First-principles data

Li2MgSnSe3S (P1, No. 1); DFT (PBEsol); conventional cell volume 195.8 Å³; number of formula units Z 1
BeAl2SiO6 (Pnma); DFT (r2SCAN); volume of the unit cell 320.4 Å³; number of atoms in the cell 40
NbTa2MoC4 (Cmm2, No. 35); DFT (PBEsol); cell volume V 177.2 Å³; number of atoms in the cell 16
FeB-type TiB; DFT (r2SCAN); unit-cell volume (8 atoms) 84.72 Å³; volume per atom 10.59 Å³
MnNbVO6 (P21/m, No. 11); r2SCAN+U; cell volume (18 atoms) 216.2 Å³; volume per atom 12.01 Å³
InGaAlP3 (P3m1, No. 156); PET-OMAD-S (machine-learned potential); volume of the conventional unit cell 131.6 Å³; number of atoms in the cell 6
NbSTe (R3m, No. 160); rev-vdW-DF2; volume of the unit cell (hexagonal axes, 9 atoms) 211.7 Å³
TbB12 (Fm-3m, No. 225); DFT (PBEsol); unit cell volume (Z = 4) 411.9 Å³
CuRu3O12 (R3c, No. 161); r2SCAN+U; unit cell volume (hexagonal axes) 1787 Å³; number of atoms in the cell 96
tsumoite (BiTe); r2SCAN+rVV10; unit cell volume 419.1 Å³; number of atoms in the cell 12; volume per atom 34.93 Å³
Nb2IrZn (P4/mmm, No. 123); DFT (r2SCAN); conventional cell volume 63.82 Å³; number of formula units Z 1
Ag2ZnSiS2Te2 (Fmm2, No. 42); hybrid DFT (HSE06); volume of the conventional unit cell (32 atoms) 813.4 Å³; volume per atom 25.42 Å³
Pd3PtSi8 (Pm-3m, No. 221); DFT (r2SCAN); unit cell volume (Z = 1) 192.1 Å³; volume per atom 16.01 Å³
CdGa4Sb4Se (R3m, No. 160); DFT (PBEsol); volume of the conventional unit cell (hexagonal axes, 30 atoms) 855.1 Å³
La4SnSe2S (Imma, No. 74); r2SCAN+rVV10; volume of the unit cell 939.8 Å³; number of atoms in the cell 32
GeSi5N8 (R-3m); DFT (PBEsol); volume of the conventional unit cell (hexagonal axes, 42 atoms) 362.7 Å³; volume per atom 8.636 Å³
MgZn4Ga2 (P-1); DFT (r2SCAN); unit cell volume 114.9 Å³; number of atoms in the cell 7
YScSi (I4/mmm, No. 139); DFT (r2SCAN); conventional cell volume 274.9 Å³; number of formula units Z 4
HfTiAg (P4/nmm); mBEEF; unit cell volume (Z = 2) 110.2 Å³; volume per atom 18.36 Å³
CuZn2Al (Pmmn, No. 59); r2SCAN+rVV10 (remark: doubtful: it relaxed to a cell whose proportions differ from the given one's by over 8%); volume of the conventional unit cell (8 atoms) 107.1 Å³; volume per atom 13.39 Å³
Cu2Sb (Fm-3m, No. 225); DFT (r2SCAN); cell volume (12 atoms) 218.0 Å³
PtPdCo4 (F-43m, No. 216); AM05; volume of the conventional unit cell (Z = 4) 286.7 Å³
MgHgZn2Te4 (P-4m2, No. 115); PBE+D3(BJ); volume of the unit cell 248.1 Å³; number of formula units Z 1
Ca2Cd3Se4Te (Cm, No. 8); optB88-vdW; unit-cell volume 522.4 Å³; number of atoms in the cell 20; volume per atom 26.12 Å³